Computed values

r²SCAN predicts that half-Heusler BiPdSc (600 K) has a frequency at which the normalised accumulated lattice thermal conductivity reaches 50% of 41 cm-1 and a frequency at which the normalised accumulated lattice thermal conductivity reaches 90% of 83 cm-1.